Simulation summary

formula, symmetry, method, result
Pd2 Pt1 V1, No. 139, r2SCAN with spin–orbit coupling, magnetocrystalline anisotropy K 4.54 MJ/m³; magnetic anisotropy energy (MAE) 1.7 meV per magnetic atom
Al3 Co5, No. 65, r2SCAN with spin–orbit coupling, magnetocrystalline anisotropy K 0.16 MJ/m³; magnetic hardness parameter √(K/(μ₀M_s²)) 0.59; theoretical maximum energy product 115 kJ/m³; spin contribution to the magnetization 0.76 T
In1 Ni1 Pt2, No. 123, r2SCAN with spin–orbit coupling, magnetocrystalline anisotropy K -5.06 MJ/m³; magnetic anisotropy energy (MAE) -1.9 meV per magnetic atom; spin contribution to the magnetization 0.15 T
Sn1 V3, No. 223, r2SCAN with spin–orbit coupling, magnetocrystalline anisotropy K 0.10 MJ/m³; magnetic anisotropy energy (MAE) 0.014 meV per magnetic atom
Fe2 Ga1 Pd6, No. 12, r2SCAN with spin–orbit coupling, magnetocrystalline anisotropy K 0.34 MJ/m³; magnetic anisotropy energy (MAE) 0.14 meV per magnetic atom; anisotropy field B_a 1.3 T; magnetic hardness parameter √(K/(μ₀M_s²)) 0.96; theoretical maximum energy product 93 kJ/m³; spin contribution to the magnetization 0.68 T
Co2 Cr1 Ni1, No. 166, r2SCAN with spin–orbit coupling, magnetocrystalline anisotropy K 0.50 MJ/m³; magnetic anisotropy energy (MAE) 0.046 meV per magnetic atom
Cl5 Mn1 Rb3, No. 140, r2SCAN with spin–orbit coupling, magnetocrystalline anisotropy K -0.0009 MJ/m³
Au2 Cu5 Mn1, No. 139, r2SCAN with spin–orbit coupling, magnetocrystalline anisotropy K -0.98 MJ/m³; magnetic anisotropy energy (MAE) -0.66 meV per magnetic atom
Ta2FeB2, Cmmm, r2SCAN with spin–orbit coupling, magnetocrystalline anisotropy K 1.23 MJ/m³; magnetic anisotropy energy (MAE) 0.44 meV per magnetic atom
F8 Fr2 Sb1, No. 12, r2SCAN with spin–orbit coupling, magnetocrystalline anisotropy K 0.061 MJ/m³; magnetic anisotropy energy (MAE) 0.052 meV per magnetic atom
MnTi2GeO6, R3, r2SCAN with spin–orbit coupling, magnetocrystalline anisotropy K 0.019 MJ/m³; magnetic anisotropy energy (MAE) 0.014 meV per magnetic atom
Mn1 Mo2 O8, No. 2, r2SCAN with spin–orbit coupling, magnetocrystalline anisotropy K 0.088 MJ/m³; magnetic anisotropy energy (MAE) 0.076 meV per magnetic atom
ZnMn3O7, R-3, r2SCAN with spin–orbit coupling, magnetocrystalline anisotropy K 0.30 MJ/m³; magnetic anisotropy energy (MAE) 0.072 meV per magnetic atom; anisotropy field B_a 0.83 T; magnetic hardness parameter √(K/(μ₀M_s²)) 0.68; theoretical maximum energy product 158 kJ/m³; spin contribution to the magnetization 0.89 T
F6 Li1 Mn2 Na1, No. 146, r2SCAN with spin–orbit coupling, magnetocrystalline anisotropy K -0.024 MJ/m³; magnetic anisotropy energy (MAE) -0.0090 meV per magnetic atom
Fe2 Ir1 O9 Sr3, No. 164, r2SCAN with spin–orbit coupling, magnetocrystalline anisotropy K 2.88 MJ/m³; magnetic anisotropy energy (MAE) 1.1 meV per magnetic atom
Co1 In1 Rh1 Zr1, No. 216, r2SCAN with spin–orbit coupling, magnetocrystalline anisotropy K -0.42 MJ/m³; magnetic anisotropy energy (MAE) -0.17 meV per magnetic atom
Co1 Fe2 Ni6 Y3, No. 166, r2SCAN with spin–orbit coupling, magnetocrystalline anisotropy K -0.43 MJ/m³; magnetic anisotropy energy (MAE) -0.16 meV per magnetic atom; spin contribution to the magnetization 0.50 T
Cr1 Mg3 N8 Ta3, No. 166, r2SCAN with spin–orbit coupling, magnetocrystalline anisotropy K 0.033 MJ/m³; magnetic anisotropy energy (MAE) 0.034 meV per magnetic atom
K1 Li6 O6 W1, No. 166, r2SCAN with spin–orbit coupling, magnetocrystalline anisotropy K -6.90 MJ/m³; magnetic anisotropy energy (MAE) -6.0 meV per magnetic atom; spin contribution to the magnetization 0.08 T
Mn1 Rh2 Ta1, No. 139, r2SCAN with spin–orbit coupling, magnetocrystalline anisotropy K -0.22 MJ/m³; magnetic anisotropy energy (MAE) -0.082 meV per magnetic atom
Ti2Se3, R-3c, r2SCAN with spin–orbit coupling, magnetocrystalline anisotropy K 0.13 MJ/m³; magnetic anisotropy energy (MAE) 0.041 meV per magnetic atom; anisotropy field B_a 1.4 T; magnetic hardness parameter √(K/(μ₀M_s²)) 1.78; theoretical maximum energy product 10 kJ/m³; spin contribution to the magnetization 0.22 T
Fe5 Si1, No. 12, r2SCAN with spin–orbit coupling, magnetocrystalline anisotropy K 0.92 MJ/m³; magnetic anisotropy energy (MAE) 0.080 meV per magnetic atom; anisotropy field B_a 1.1 T; magnetic hardness parameter √(K/(μ₀M_s²)) 0.51; theoretical maximum energy product 877 kJ/m³; spin contribution to the magnetization 2.10 T
Ir3 Mn1 Si4 Zr2, No. 115, r2SCAN with spin–orbit coupling, magnetocrystalline anisotropy K -2.62 MJ/m³; magnetic anisotropy energy (MAE) -2.6 meV per magnetic atom
Ni4 Pt1 V1, No. 11, r2SCAN with spin–orbit coupling, magnetocrystalline anisotropy K 1.19 MJ/m³; magnetic anisotropy energy (MAE) 0.26 meV per magnetic atom; magnetic hardness parameter √(K/(μ₀M_s²)) 5.53; theoretical maximum energy product 10 kJ/m³; spin contribution to the magnetization 0.22 T